- hexagonal TaN (tantalum nitride) [P-6m2, No. 187]: r²SCAN formation enthalpy -1.3 eV per atom [measured: TaN (phase not stated): formation enthalpy = -252.3 kJ/mol (298 K)]
- rhombohedral CuMnTeSe [R3m, No. 160]: r2SCAN+rVV10 formation enthalpy -0.4 eV per atom
- Cr0.75Mn0.25As [P63/mmc], random alloy: r²SCAN formation enthalpy -0.4 eV per atom
- Cr2Ni13 [P-1]: r²SCAN formation enthalpy 0.0 eV per atom
- cubic HfZrNi4 intermetallic [F-43m, No. 216]: DFT-LDA (remark: doubtful: it includes the strain energy of another functional's geometry) formation enthalpy -0.5 eV per atom
- BaAl2ZrO6 [R32]: GGA-PBEsol formation enthalpy -3.0 eV per atom
- orthorhombic W2SeS3 [Pnma, No. 62]: r²SCAN formation enthalpy -0.8 eV per atom
- monoclinic ZnBeS2 (zinc beryllium sulfide) [Cm, No. 8]: r²SCAN formation enthalpy -1.1 eV per atom